Crystal, Space group, Case, Method, Result
RbSnGeTe₃, "Cmcm, orthorhombic", -, r²SCAN+rVV10, absorption of a small sphere in water (400 to 700 nm) 8.1 μm²/μm³; absorption of a small sphere in water (700 to 1350 nm) 3.3 μm²/μm³
C₂O₂N₂Br₂, "P2₁2₁2₁, orthorhombic", -, r²SCAN+rVV10, mean Bader charge (C) 0.58 e; mean Bader charge (O) -0.41 e; mean Bader charge (N) -0.28 e; mean Bader charge (Br) 0.12 e
Ga₂AsP, "Pmc2₁, orthorhombic", "superlattice, 1/1 stacking", DFT-PBEsol, hole mass (harmonic mean over directions) 0.184 m_e
RhPtBi₂, "P-3m1, trigonal", -, DFT (r2SCAN), "electrons per atom (filled shells, Rh 4d) 8.5; band centre from the Fermi level (filled shells, Rh 4d) -2.28 eV; electrons per atom (filled shells, Pt 5d) 9.1; band centre from the Fermi level (filled shells, Pt 5d) -3.42 eV; electrons per atom (filled shells, Bi 6s) 1.8; band centre from the Fermi level (filled shells, Bi 6s) -11.31 eV"
Co₂CuSi₂, "P4/mbm, tetragonal", -, DFT (r2SCAN), mean Bader charge (Co) -0.54 e; mean Bader charge (Cu) 0.15 e; mean Bader charge (Si) 0.47 e
C₁₆H₆O₈Zn₂, "C2/c, monoclinic", -, hybrid DFT (HSE06), computed least direct gap 4.00 eV; computed band gap with spin-orbit coupling 3.97 eV
Ag₂CdGeS₄, "Pmn2₁, orthorhombic", "V_Ag center, at the defect's most favorable μ limit", r²SCAN with HSE06 band edges, formation energy with Fermi level at valence band top (charge +1) 0.93 eV; formation energy with Fermi level at valence band top (charge 0) 1.01 eV; formation energy with Fermi level at valence band top (charge -1) 1.12 eV
TiGeO₄, "I-4m2, tetragonal", -, DFT-PBEsol, volume 11.1 Å³/atom
Li₄Sr₃Si₂N₆, "C2/m, monoclinic", free carriers (electrons), HSE06+SOC, Seebeck coefficient at 600 K (doping 1e+18 per cm³) -594 μV/K; Seebeck coefficient at 600 K (doping 1e+19 per cm³) -396 μV/K; Seebeck coefficient at 600 K (doping 1e+20 per cm³) -203 μV/K; Seebeck coefficient at 600 K (doping 1e+21 per cm³) -61 μV/K
CoPt2Ni6, C2/m, -, MS-B86bl, density of states within about 0.2 eV of the Fermi level 0.916 states/eV per atom; spin polarisation near the Fermi level -67.87 %; largest spin moment on one atom 1.986 μB
RaCaMgAs₂, "Cmc2₁, orthorhombic", -, r²SCAN+rVV10, lattice thermal conductivity in its best direction at 300 K by the Boltzmann equation in r2SCAN 2.27 W/(m K)
HfTiGe₂O₈, "C2/m, monoclinic", -, DFT-PBEsol, bulk modulus 226 GPa